When orthorhombic InS [Pnnm] is calculated with r2SCAN+rVV10, the density is 5.15 g/cm³, the energy above competing phases is -35 meV/atom and the cohesive energy is 3.57 eV/atom. When it is measured, the density is 5.18 g/cm³.